Calculations on Tl3Cl2I (P-6m2) with PBE yield a unit-cell volume (Z = 1) of 226.9 Å³.
With rVV10, we obtain for hawleyite (CdS) a unit cell volume of 209.8 Å³ and a number of formula units Z of 4.
With r²SCAN, we obtain for KScSe2 (R-3m) a unit cell volume (hexagonal axes, 12 atoms) of 313.3 Å³.
With PBEsol, we obtain for BaZrSnO5 (C2/c) a unit cell volume (Z = 4) of 512.7 Å³.
Calculations on Ti3Al (P63/mmc) with EAM (force field) yield a volume of the unit cell of 137.6 Å³, a number of formula units Z of 2 and a volume per atom of 17.20 Å³.
Calculations on Cd5Se3Te2 (Immm) with PBEsol yield a unit-cell volume of 483.3 Å³ and a number of formula units Z of 2.
With r²SCAN, we obtain for YMn2Fe3 (P6mm) a cell volume (6 atoms) of 94.02 Å³ and a volume per atom of 15.67 Å³.
With r²SCAN, we obtain for BaSr3Zn8Al2Sn6 (Fmm2) a cell volume of 1882 Å³ and a number of formula units Z of 4.
Calculations on Li3TcO4 (Cmmm) with r²SCAN yield a volume of the unit cell of 139.4 Å³ and a number of formula units Z of 2.
Calculations on MnPt (Pmma) with PET-OMat-S (machine-learned potential) (remark: doubtful: it relaxed to a cell whose proportions differ from the given one's by over 8%) yield a unit-cell volume (4 atoms) of 60.85 Å³.
Calculations on InAlO3 (Pm-3m) with PBEsol yield a volume of the conventional unit cell of 49.69 Å³, a number of atoms in the cell of 5 and a volume per atom of 9.937 Å³.
Calculations on TaGeSi (Fdd2) with PET-OMat-S (machine-learned potential) yield a unit cell volume (24 atoms) of 374.5 Å³.
With HSE06, we obtain for SrB5C2N2H3 (P1) a volume of the unit cell of 122.2 Å³ and a number of atoms in the cell of 13.
Calculations on Ag2In (Amm2) with vdW-DF yield a unit cell volume (Z = 4) of 260.1 Å³.
With HSE06, we obtain for ZrCoGe (Pnma) a unit cell volume of 182.5 Å³ and a number of formula units Z of 4.
Calculations on CdMgAsCl (P3m1) with PBE+D3(BJ) yield a unit-cell volume of 110.7 Å³ and a number of atoms in the cell of 4.